First-principles data

We ran r2SCAN+rVV10 on RbSmTe2 (R-3m) and found that its rms displacement along one axis at 0 K (Rb) is 0.053 Å, its rms displacement along one axis at 0 K (Sm) is 0.039 Å and its rms displacement along one axis at 0 K (Te) is 0.041 Å. We ran SevenNet-0 (machine-learned potential) on BaSrZr2As4 (P-6m2) (1 + 1 superlattice) and found that its volume is 26 Å³ per atom. We ran r²SCAN on rutile MgF2 and found that its electron density of states mass is 0.54 m_e, its effective density of conduction states at 300 K is 9.9e+18 per cm³, its distance to the next conduction band is 4.99 eV, its hole mass is 3.3 m_e, its hole density of states mass is 3.1 m_e and its effective density of valence states at 300 K is 1.4e+20 per cm³. When BaY2Bi2O (P4/mmm) is calculated with r2SCAN+rVV10, the shear modulus is 31 GPa and the Young's modulus is 77 GPa. When C10H9ClO2 (P-1, No. 2) is calculated with r2SCAN+rVV10, the energy above hull is 189 meV/atom, the cohesive energy is 5.02 eV/atom and the density is 1.53 g/cm³. When AgSb (C2/m, No. 12) is calculated with r²SCAN, the formation energy is 0.1 eV per atom. We ran r2SCAN+rVV10 on Cmc21 Si2N2O(110) on R-3c AlF3(01-12) and found that its work of separation is 0.961 J/m², its shortest distance across is 1.77 Å and its interface dipole is 2.06 eV. When Fe on As's site in Cu6As4S9 (P1) (site 1a at 0.87 0.29 0.37, in the growth that favours it most) is calculated with r2SCAN with HSE06 band edges (remark: further charges may be stable), the formation energy with Fermi level at valence band top (charge -1) is 1.48 eV, the formation energy with Fermi level at valence band top (charge -2) is 2.29 eV and the formation energy with Fermi level at valence band top (charge -3) is 3.77 eV. When HfPtCu4 (F-43m, No. 216) is calculated with r²SCAN, the mean Bader charge (Hf) is 1.81 e, the mean Bader charge (Pt) is -1.11 e and the mean Bader charge (Cu) is -0.17 e. When ordered Mg0.25Cd0.5Hg0.25S (Pm, No. 6) is calculated with LDA (remark: doubtful: it includes the strain energy of another functional's geometry), the formation energy is -0.8 eV per atom. When hexagonal close-packed Lu is calculated with RPBE, the longitudinal speed of sound is 2.92 km/s, the transverse speed of sound is 1.74 km/s and the Debye temperature is 183 K. Experiment gives Lu (P63/mmc) a longitudinal speed of sound of 2.765 km/s (293 K), a transverse speed of sound of 1.574 km/s (293 K) and a Debye temperature of 183 K (calorimetric). We ran DD-RSH-CAM on a substitutional K impurity at the Ba site in BaCa5Te6 (C2/m, No. 12) and found that its transition level above valence band (0/-1) is 0.05 eV and its transition level below conduction band (0/-1) is 2.64 eV. We ran GAM on AgNi2IO6 (R3) (remark: not the ground state; doubtful) and found that its largest spin moment on one atom is 1.447 μB. We ran r²SCAN on Mg2ScNbO6 (R3, No. 146) and found that its electron density of states mass is 14 m_e, its effective density of conduction states at 300 K is 1.3e+21 per cm³, its distance to the next conduction band is 0.01 eV, its hole mass is 2.7 m_e, its hole density of states mass is 4.2 m_e and its effective density of valence states at 300 K is 2.2e+20 per cm³. When Li3FeO4 (P2/c) is calculated with r2SCAN+U, the mean spins with what they induce (Fe) is 3 μB. We ran r2SCAN with HSE06 band edges on c-BN(001) with a HfPt3 overlayer (remark: this method failed its lab check) and found that its electron barrier is 3.29 eV and its hole barrier is 2.49 eV. When Tl2VBr5Cl (I4mm) is calculated with r2SCAN+U+rVV10 shifted to the HSE06 gap, the calculated onset above band gap is 0.08 eV, the onset of direct absorption at 10 per μm is 2.09 eV, the direct absorption at 589 nm is 11 per μm and the efficiency of an ideal solar cell 0.5 μm thick by direct absorption is 28.0 %. When TlAgMoO4 (P21/m, No. 11) is calculated with r²SCAN, the hole mass (at 3° from the normal to the bc plane) is 0.90 m_e, the hole mass (along b) is 2.3 m_e and the hole mass (at 3° from c) is 3.0 m_e. We ran PBEsol on La2AsO2 (I4/mmm) and found that its lowest optical phonon at the zone centre (negative if imaginary) is 78.85 cm⁻¹. We ran r²SCAN on Ba2ZnReO6 (Fm-3m) and found that its mean Bader basin volume (Ba) is 21.0 Å³, its mean Bader basin volume (Zn) is 8.7 Å³, its mean Bader basin volume (Re) is 9.2 Å³ and its mean Bader basin volume (O) is 12.2 Å³. We ran r2SCAN+rVV10 shifted to the HSE06 gap on GeAsP (P1) and found that its calculated onset above band gap is 0.47 eV, its onset of direct absorption at 10 per μm is 1.62 eV, its direct absorption at 589 nm is 20 per μm and its efficiency of an ideal solar cell 0.5 μm thick by direct absorption is 15.3 %. When Ca2Mg2Al15 (R-3m) is calculated with r²SCAN, the shear modulus is 29.3 GPa, the Young's modulus is 77.0 GPa, the Poisson ratio is 0.31, the density is 2.48 g/cm³, the hydrostatic bulk modulus is 68.3 GPa and the universal anisotropy index is 0.36. When Cr3P (Pm-3n, No. 223) is calculated with r²SCAN, the elastic constant (C11) is 462 GPa, the elastic constant (C12) is 103 GPa and the elastic constant (C44) is 148 GPa. When Pt(111) on SnO2(101) is calculated with r2SCAN+rVV10 (remark: this method failed a lab check: a work of adhesion's change between two substrates), the work of separation is 1.73 J/m², the work of adhesion (at most twice the metal's surface energy) is 1.73 J/m² and the contact angle is 100 degrees. When LaPuCl6 (P-6) is calculated with r2SCAN+U, the site moments (Pu) is 4.80 μB. When Ca3In2O6 (I4/mmm) is calculated with PBEsol, the volume is 14 Å³ per atom. We ran PBEsol on Mg2SeTe (P-4m2) and found that its volume is 30 Å³ per atom. When ScAu8Ga2 (P-1) is calculated with r²SCAN, the states at Fermi level with spin-orbit coupling is 0.29 per eV per atom. When ZrPt2 (Immm) is calculated with HSE06, the formation energy is -1.2 eV per atom. We ran r2SCAN+rVV10 on NaCl-type HoBi (remark: metallic, and in good metals electrons carry most of the heat) and found that its bulk over shear modulus is 1.59, its longitudinal sound speed is 3.36 km/s, its transverse sound speed is 1.96 km/s, its mean sound speed is 2.18 km/s, its Debye temperature is 208 K and its minimum lattice thermal conductivity is 0.42 W/(m K). When BaLaZnNbO6 (P1, No. 1) is calculated with MACE-MPA-0 (machine-learned potential) (remark: without LO-TO splitting), the highest zone-center phonon is 720 cm⁻¹. When Si3N4(10-10) [P31c] with a Bi4Se3(0001) [R-3m] overlayer is calculated with r2SCAN+rVV10 (remark: this method failed a lab check: work of separation), the work of separation is 1.08 J/m².